Calculated properties

## HfAuCuIn [No. 216]
DFT (PBEsol) results
volume of the unit cell: 277.3 Å³
number of atoms in the cell: 16
volume per atom: 17.33 Å³

## Ba₂AgAuTe₂F₂ [No. 115]
DFT (PBEsol) results
unit cell volume: 188.3 Å³
number of formula units Z: 1
volume per atom: 23.54 Å³

## Mg₂AgGaTe₃Se [No. 8]
DFT (PBEsol) results
unit-cell volume (Z = 2): 477.8 Å³
volume per atom: 29.86 Å³

## Y₃Ga₅O₄ [No. 5]
DFT (PBEsol) results
volume of the unit cell (24 atoms): 415.6 Å³

## Pd₂HfGa [No. 225]
DFT (r2SCAN) results
unit cell volume: 259.2 Å³
number of atoms in the cell: 16
volume per atom: 16.20 Å³

## perovskite KMgF3 [Pm-3m]
PET-OMat-S (machine-learned potential) results
conventional cell volume (Z = 1): 66.56 Å³

## SrTl₂S₂ [No. 166]
rVV10 results
unit cell volume (hexagonal axes, 15 atoms): 449.0 Å³

## SD-Li₂PO₂N
DFT (r2SCAN) results
cell volume: 228.0 Å³
number of atoms in the cell: 24
volume per atom: 9.500 Å³

## ordered Sn₀.₂₅Si₀.₂₅Ge₀.₅ [No. 115]
PET-OMat-S (machine-learned potential) results
volume of the unit cell (4 atoms): 102.8 Å³

## YNi₄In [No. 216]
DFT (r2SCAN) results
unit cell volume: 342.1 Å³
number of formula units Z: 4

## P2O5 [C2]
B3LYP results
volume of the conventional unit cell (14 atoms): 199.9 Å³
volume per atom: 14.28 Å³

## CdIn₄Sb₄Se [No. 160]
DFT (r2SCAN) results
unit-cell volume (hexagonal axes, 30 atoms): 1023 Å³

## C2H4N2S2 [P21/c]
r2SCAN+D3(BJ) results
unit-cell volume (20 atoms): 241.5 Å³
volume per atom: 12.07 Å³

## Ca₂HfS₄ [No. 139]
MACE-MPA-0 (machine-learned potential) results
cell volume (14 atoms): 341.6 Å³

## Ba₄Pd₄Te₃Se [No. 44]
DFT (PBEsol) results
conventional cell volume: 653.9 Å³
number of formula units Z: 2
volume per atom: 27.25 Å³

## Sm₄Ag₃Zn [No. 123]
DFT (r2SCAN) results
volume of the unit cell (Z = 1): 197.4 Å³

## Ar [No. 166]
r2SCAN+D3(BJ)-ATM results
unit cell volume (hexagonal axes, 9 atoms): 336.1 Å³

## LiPb [Amm2]
PET-MAD-S 1.6 (machine-learned potential) results
cell volume (4 atoms): 93.17 Å³

## trirutile ZnTa₂O₆
MACE-MPA-0 (machine-learned potential) results
unit-cell volume: 214.0 Å³
number of atoms in the cell: 18

## GeTi₂O₆ [No. 5]
DFT (PBEsol) results
remark: doubtful
cell volume V (18 atoms): 307.9 Å³

## Mo₃W [No. 223]
r2SCAN+SOC results
unit-cell volume: 127.6 Å³
number of formula units Z: 2

## Sc5HfNi6 [Immm]
DFT (r2SCAN) results
cell volume V (24 atoms): 375.8 Å³

## KTlHfTe3 [P21/m]
r2SCAN+rVV10 results
volume of the unit cell: 402.4 Å³
number of formula units Z: 2

## Ni7ZnSb2 [I4/mmm]
DFT (r2SCAN) results
unit-cell volume: 273.6 Å³
number of atoms in the cell: 20

## SrLaAlO₄ [No. 63]
hybrid DFT (HSE06) results
cell volume V: 352.8 Å³
number of formula units Z: 4

## TiPbCSn [No. 156]
SevenNet-0 (machine-learned potential) results
unit cell volume: 171.4 Å³
number of formula units Z: 2
volume per atom: 21.43 Å³

## alpha-SnO
DFT (PBE) results
volume of the unit cell (Z = 2): 75.96 Å³
volume per atom: 18.99 Å³

## wurtzite InN [No. 186]
PET-OMat-S (machine-learned potential) results
volume of the unit cell (Z = 2): 64.35 Å³

## Sc₂Zn₂Si [No. 12]
DFT (r2SCAN) results
volume of the conventional unit cell: 170.1 Å³
number of atoms in the cell: 10

## Zr₃Nb₃N₄ [No. 155]
DFT (PBEsol) results
unit-cell volume (hexagonal axes, Z = 3): 391.8 Å³

## Ti₃O₅(OH)₂ [No. 12]
SCAN results
unit cell volume (Z = 4): 553.9 Å³

## AuInSn [No. 129]
AM05 results
conventional cell volume (6 atoms): 134.7 Å³